DFT results

crystal	space group	theory	remark	result
Bi2FeKO6	R3	r²SCAN	-	total magnetic moment 0.00 μB/formula unit
Fe3Se4	C2/m	r²SCAN	-	magnetic moment 0.00 μB per formula unit
C4H12Cl2CoN20	P4nc	BLYP+U	other calculations of this phase find no net moment	total spin moment 3.00 μB per formula unit
CuO2Pt	Pmna	GGA-PBE	-	total spin moment 0.00 μB/formula unit